r2SCAN+rVV10 run on Cu2NpCl6 in P21/c, 237Np Mössbauer spectrum finished: Np isomer shift relative to NpAl2 = 1 mm/s
r2SCAN meta-GGA run on monoclinic LiNpCl5 in C2/c, 237Np Mössbauer spectroscopy finished: Np isomer shift relative to NpAl2 = -3 mm/s
r2SCAN meta-GGA run on trigonal Ba3Zn2NpO9 in P-3m1, 237Np Mössbauer spectroscopy finished: Np isomer shift relative to NpAl2 = -81 mm/s
r2SCAN+rVV10 run on tetragonal Cs2KNp2S7 in I4/mmm, 237Np Mössbauer spectroscopy finished: Np isomer shift relative to NpAl2 = -27 mm/s
r2SCAN meta-GGA run on trigonal TlMgNpBr6 in P-31c, 237Np Mössbauer spectroscopy finished: Np isomer shift relative to NpAl2 = 29 mm/s
r2SCAN+rVV10 run on CsNpTeSe in R3m, 237Np Mössbauer spectrum finished: Np isomer shift relative to NpAl2 = 25 mm/s
r2SCAN+rVV10 run on monoclinic Tl2SrNpSe4 in P2/m, 237Np Mössbauer spectroscopy finished: Np isomer shift relative to NpAl2 = 1 mm/s
r2SCAN meta-GGA run on CsCl-type NpAs in Pm-3m, 237Np Mössbauer spectrum finished: Np isomer shift relative to NpAl2 = 8 mm/s, Np quadrupole coupling constant = 0.00 mm/s